DFT results

Q: What does r2SCAN+rVV10 with HSE06 band edges give for HgCdTe2(100) [P-4m2] [zincblende (110)] with a strontium titanate (110) [Pm-3m] overlayer?
A: The valence-band offset (SrTiO3 minus HgCdTe2) is -2.51 eV and the conduction-band offset (SrTiO3 minus HgCdTe2) is 0.39 eV.

Task: estimate the r2SCAN with HSE06 band edges result for a H interstitial in CaCu2O4 (space group I41/a) (in equilibrium with the host's decomposition products).
Answer: defect formation energy at the valence band maximum (q = +1) -0.72 eV and defect formation energy at the valence band maximum (q = 0) 1.33 eV

Task: estimate the r2SCAN meta-GGA result for Sr2PtCu3Ge4 (space group P-4m2).
Answer: V_zz at the Sr nucleus -0.75 ×10²¹ V/m², EFG asymmetry (Sr) 0.33, size of the Sr NMR quadrupolar coupling C_Q 5.55 MHz and frequency of the uppermost Sr NQR line 0.917 MHz

Q: What does r2SCAN with HSE06 band edges give for interstitial Y in NaYRuH6 (space group F-43m) (in the growth that favours it most) (remark: further charges may be stable)?
A: The defect formation energy at the valence band maximum (q = +3) is -6.65 eV.